At the DFT (r2SCAN) level, Bi2In3Mg8 in Cmmm, #65 shows an absorptive part of the interband relative permittivity at 0.5 eV of 27, an absorptive part of the interband relative permittivity at 0.75 eV of 21, an absorptive part of the interband relative permittivity at 1 eV of 26, an absorptive part of the interband relative permittivity at 1.25 eV of 28, an absorptive part of the interband relative permittivity at 1.5 eV of 35 and an absorptive part of the interband relative permittivity at 2 eV of 29.

At the DFT (r2SCAN) level, Y6GeSi2S3 in C2/m shows an absorptive part of the interband relative permittivity at 0.5 eV of 20, an absorptive part of the interband relative permittivity at 0.75 eV of 14, an absorptive part of the interband relative permittivity at 1 eV of 13, an absorptive part of the interband relative permittivity at 1.25 eV of 14, an absorptive part of the interband relative permittivity at 1.5 eV of 13 and an absorptive part of the interband relative permittivity at 2 eV of 9.3.

According to DFT (r2SCAN), Cu3Ga5La2 in P-4m2, #115 has an absorptive part of the interband relative permittivity at 3 eV of 14 and an absorptive part of the interband relative permittivity at 5 eV of 7.1.

According to DFT (r2SCAN), CuGaY in C2/m, #12 has an absorptive part of the interband relative permittivity at 0.5 eV of 52, an absorptive part of the interband relative permittivity at 0.75 eV of 44, an absorptive part of the interband relative permittivity at 1 eV of 31, an absorptive part of the interband relative permittivity at 1.25 eV of 28, an absorptive part of the interband relative permittivity at 1.5 eV of 24 and an absorptive part of the interband relative permittivity at 2 eV of 13.

According to DFT (r2SCAN), MgNi2Sn4 in R-3m, #166 has an absorptive part of the interband relative permittivity at 0.5 eV of 77, an absorptive part of the interband relative permittivity at 0.75 eV of 41, an absorptive part of the interband relative permittivity at 1 eV of 26, an absorptive part of the interband relative permittivity at 1.25 eV of 24, an absorptive part of the interband relative permittivity at 1.5 eV of 20 and an absorptive part of the interband relative permittivity at 2 eV of 25.

According to DFT (r2SCAN), ThIr2 in Fd-3m has an absorptive part of the interband relative permittivity at 0.5 eV of 30, an absorptive part of the interband relative permittivity at 0.75 eV of 49, an absorptive part of the interband relative permittivity at 1 eV of 43, an absorptive part of the interband relative permittivity at 1.25 eV of 26, an absorptive part of the interband relative permittivity at 1.5 eV of 50 and an absorptive part of the interband relative permittivity at 2 eV of 37.

At the DFT (r2SCAN) level, FeHf2Nb in P4/mmm, #123 shows an absorptive part of the interband relative permittivity at 0.5 eV of 57, an absorptive part of the interband relative permittivity at 0.75 eV of 53, an absorptive part of the interband relative permittivity at 1 eV of 45, an absorptive part of the interband relative permittivity at 1.25 eV of 42, an absorptive part of the interband relative permittivity at 1.5 eV of 31 and an absorptive part of the interband relative permittivity at 2 eV of 19.

At the DFT (r2SCAN) level, CuMgZn2S4 in I-42m shows an absorptive part of the interband relative permittivity at 3 eV of 0.74 and an absorptive part of the interband relative permittivity at 5 eV of 3.1.

According to r²SCAN+rVV10, CoSe3Sn in P21/m, #11 has an absorptive part of the interband relative permittivity at 3 eV of 12 and an absorptive part of the interband relative permittivity at 5 eV of 7.5.

According to DFT (r2SCAN), Au2Cu3Pd4 in C2/m, #12 has an absorptive part of the interband relative permittivity at 3 eV of 11 and an absorptive part of the interband relative permittivity at 5 eV of 5.3.

At the DFT (r2SCAN) level, Ga2Ni2Zn in P4/mbm, #127 shows an absorptive part of the interband relative permittivity at 3 eV of 12 and an absorptive part of the interband relative permittivity at 5 eV of 16.

According to DFT (r2SCAN), MoPt3 in I4/mmm, #139 has an absorptive part of the interband relative permittivity at 0.5 eV of 42, an absorptive part of the interband relative permittivity at 0.75 eV of 43, an absorptive part of the interband relative permittivity at 1 eV of 50, an absorptive part of the interband relative permittivity at 1.25 eV of 39, an absorptive part of the interband relative permittivity at 1.5 eV of 37 and an absorptive part of the interband relative permittivity at 2 eV of 51.

At the DFT (r2SCAN) level, IrRhRuV in Pmmm, #47 shows an absorptive part of the interband relative permittivity at 3 eV of 25 and an absorptive part of the interband relative permittivity at 5 eV of 7.5.

According to DFT (r2SCAN), Au8Mg2Ni in Immm, #71 has an absorptive part of the interband relative permittivity at 3 eV of 8.2 and an absorptive part of the interband relative permittivity at 5 eV of 4.7.

At the DFT (r2SCAN) level, CaNiPN in P4/nmm shows an absorptive part of the interband relative permittivity at 0.5 eV of 26, an absorptive part of the interband relative permittivity at 0.75 eV of 6.4, an absorptive part of the interband relative permittivity at 1 eV of 3.6, an absorptive part of the interband relative permittivity at 1.25 eV of 3.0, an absorptive part of the interband relative permittivity at 1.5 eV of 2.4 and an absorptive part of the interband relative permittivity at 2 eV of 1.5.

At the DFT (r2SCAN) level, NbRh4Zn3 in P4/mmm, #123 shows an absorptive part of the interband relative permittivity at 3 eV of 24 and an absorptive part of the interband relative permittivity at 5 eV of 8.8.

According to DFT (r2SCAN), Ag3Al5Ba2 in Ibam, #72 has an absorptive part of the interband relative permittivity at 3 eV of 11 and an absorptive part of the interband relative permittivity at 5 eV of 4.6.

According to DFT (r2SCAN), BHf3N3Zr in Pm-3m, #221 has an absorptive part of the interband relative permittivity at 3 eV of 5.7 and an absorptive part of the interband relative permittivity at 5 eV of 7.5.

At the DFT (r2SCAN) level, AlAs2Sc6 in P-62m, #189 shows an absorptive part of the interband relative permittivity at 3 eV of 9.4 and an absorptive part of the interband relative permittivity at 5 eV of 8.4.

According to DFT (r2SCAN), CaCdPt in Pnma, #62 has an absorptive part of the interband relative permittivity at 3 eV of 9.5 and an absorptive part of the interband relative permittivity at 5 eV of 3.6.

At the DFT (r2SCAN) level, La3Pt2Si3 in Cmcm, #63 shows an absorptive part of the interband relative permittivity at 3 eV of 11 and an absorptive part of the interband relative permittivity at 5 eV of 8.9.

At the DFT (r2SCAN) level, Ag3PdSr2Zn4 in P-4m2, #115 shows an absorptive part of the interband relative permittivity at 0.5 eV of 103, an absorptive part of the interband relative permittivity at 0.75 eV of 52, an absorptive part of the interband relative permittivity at 1 eV of 34, an absorptive part of the interband relative permittivity at 1.25 eV of 25, an absorptive part of the interband relative permittivity at 1.5 eV of 19 and an absorptive part of the interband relative permittivity at 2 eV of 8.5.

At the DFT (r2SCAN) level, Zr2IrGe2 in P4/mbm shows an absorptive part of the interband relative permittivity at 3 eV of 17 and an absorptive part of the interband relative permittivity at 5 eV of 11.

At the DFT (r2SCAN) level, BaPdSr3 in Pm-3m, #221 shows an absorptive part of the interband relative permittivity at 0.5 eV of 43, an absorptive part of the interband relative permittivity at 0.75 eV of 34, an absorptive part of the interband relative permittivity at 1 eV of 22, an absorptive part of the interband relative permittivity at 1.25 eV of 14, an absorptive part of the interband relative permittivity at 1.5 eV of 13 and an absorptive part of the interband relative permittivity at 2 eV of 10.